cubic LaNi₂(100)/tetragonal Cu₂WS₄(001) contact; r²SCAN+rVV10 with HSE06 band edges (remark: this method failed a lab check: a barrier's change between two metals on one substrate); φBn 0.598 eV; φBp 1.70 eV
bismuthyl iodate (Pca2₁), zirconium-for-bismuth substitution, assuming phase equilibrium with the bulk decomposition products; r²SCAN+rVV10 with HSE06 band edges; E_form at the VBM (q = +1) -0.20 eV; E_form at the VBM (q = 0) 2.54 eV; E_form at the VBM (q = -1) 4.44 eV
amorphous 55.1Al₂O₃-31.8Li₂O-13.1SiO₂ (mol%); r²SCAN+rVV10 (remark: a learned potential made the glass); material density 2.635 g/cm³; modulus of elasticity 111.220 GPa; average cation coordination 4.089; average bond length 1.840 Å; ΔE_form -2.994 eV atom⁻¹
amorphous 93HfO₂-7PbO (mol%); r²SCAN+rVV10 (remark: a learned potential made the glass); average Born dynamical charge of hafnium 5.00 e; average Born dynamical charge of oxygen -2.53 e; average Born dynamical charge of lead 3.27 e
R-3m CuInO2(11-20) on F-43m SiGe(110); r²SCAN+rVV10 with HSE06 band edges; valence band offset ΔEv (positive if lower in SiGe) -1.71 eV; conduction band offset ΔEc (positive if lower in SiGe) -1.03 eV
CsRb(NH2)2 (Pm); r²SCAN+rVV10; Rb quadrupolar coupling constant CQ (absolute value) 1.72 MHz; highest nuclear quadrupole resonance frequency of rubidium 0.928 MHz
Fr₆SSeTe₂ (P3); r2SCAN; lattice parameter a 9.794 Å; unit-cell edge length c 6.074 Å; D_calc 5.608 g/cm³; average nearest-neighbour interatomic distance 3.432 Å
AgO₈Pd₄ (R3̄m); r2SCAN; ⟨V_Bader⟩(Ag) 20.1 Å³; ⟨V_Bader⟩(Pd) 11.9 Å³; ⟨V_Bader⟩(O) 13.0 Å³
AlHf₂Pt₂Sb (I4̄2d); PET-OMat-S (machine-learned potential); bulk modulus B 147 GPa
LaSc₄Zn₅ (P4/mmm); r2SCAN; 400–700 nm absorption cross section per volume of a sphere in water in the small-particle limit 18 μm²/μm³; 700–1350 nm absorption cross section per volume of a sphere in water in the small-particle limit 6.8 μm²/μm³
ISe₂Tl₅ (112) surface (I4/mcm), terminated by half a plane of Tl, with Tl beneath; r²SCAN+rVV10; surface energy σ 0.31 J/m²
I4/mcm Nb5Si3(100) on Fm-3m KCl(100); r²SCAN+rVV10; shortest interfacial contact distance 2.58 Å; interface dipole 1.90 eV
europium oxysulfate (C2/c); r2SCAN; 400–700 nm absorption cross section per volume of a sphere in water in the small-particle limit 4.1 μm²/μm³; 700–1350 nm absorption cross section per volume of a sphere in water in the small-particle limit 4.0 μm²/μm³
LaYO2Te (I4mm), -1.6% biaxial strain in the (001) plane; HSE06; calculated bandgap 2.25 eV
Ca₃Fe₂Mn₆O₂₄Sr₅ (Pm); HSE06; maximum magnitude of the atomic-sphere moment μ(Fe) 3.46 μB; maximum magnitude of the atomic-sphere moment μ(Mn) 2.67 μB
dialuminium titanium pentaoxide (Pnnm), +2% (010) biaxial strain; GLLB-SC; calculated bandgap 6.32 eV